First-principles data

When trigonal Ge3Sn4 in P-3m1, no. 164 is calculated with r2SCAN, the unit cell volume (Z = 1) is 173.2 Å³.
When trigonal HfMo3S6Te2 in P3m1, no. 156 is calculated with vdW-DF3-opt2, the conventional cell volume (12 atoms) is 244.0 Å³.